We ran r2SCAN meta-GGA on WMo5TaNb2 [Cm] and found that its cell volume V is 294.3 Å³, its number of atoms in the cell is 18 and its volume per atom is 16.35 Å³.